| compound | symmetry | functional | effective mass of electrons [m_e] |
|---|---|---|---|
| AgPuCl6 | R-3 | r²SCAN+rVV10 | 27.00 |